| Crystal | Symmetry | Functional | Result |
|---|---|---|---|
| AlAg | P3m1 | r2SCAN | volume of the conventional unit cell 66.23 Å³; number of formula units Z 2 |
| trigonal Ga$_3$AlAsSb$_3$ | P3m1 | PBE | cell volume 228.3 Å³; number of formula units Z 1; volume per atom 28.54 Å³ |
| YFe2Co3 | P6/mmm | r2SCAN | cell volume V (Z = 1) 84.90 Å³ |
| murdochite-type Mg$_6$MnO$_8$ | - | BEEF-vdW | unit cell volume (60 atoms) 608.6 Å³ |
| orthorhombic CdHg$_3$STe$_3$ | Amm2 | PET-OMat-S (machine-learned potential) | volume of the unit cell 547.8 Å³; number of formula units Z 2 |
| orthorhombic CaLaAl$_2$O$_5$F | Pmma | r2SCAN | unit cell volume (20 atoms) 211.6 Å³ |
| cubic IrAu$_3$ | Pm$\bar{3}$m | WC | unit-cell volume 66.22 Å³; number of atoms in the cell 4 |
| rhombohedral In$_2$N | R$\bar{3}$m | r2SCAN-L | cell volume (hexagonal axes, Z = 6) 317.5 Å³; volume per atom 17.64 Å³ |
| fct iron platinum | - | EAM (force field) | unit cell volume 25.69 Å³; number of atoms in the cell 2; volume per atom 12.85 Å³ |
| tetragonal TiCo$_2$Al$_5$ | I4/mmm | r2SCAN | unit cell volume 216.3 Å³; number of formula units Z 2 |
| monoclinic AgHfF$_6$ | C2/m | r2SCAN | unit cell volume 285.8 Å³; number of formula units Z 2 |
| monoclinic HgZn$_5$Te$_6$ | Pm | Stillinger-Weber (force field) | cell volume (Z = 1) 350.4 Å³ |
| orthorhombic RhIrPt$_{14}$ | Amm2 | r2SCAN | conventional cell volume (Z = 2) 486.4 Å³ |
| BaYScO4 | Pnma | r2SCAN | cell volume (28 atoms) 404.0 Å³ |
| monoclinic Mg$_2$BeHg$_9$S$_6$Te$_6$ | Cm | PBEsol | cell volume V 1358 Å³; number of atoms in the cell 48; volume per atom 28.30 Å³ |
| tetragonal CaFe$_2$PAs | I4mm | PBE | unit cell volume (Z = 2) 155.4 Å³ |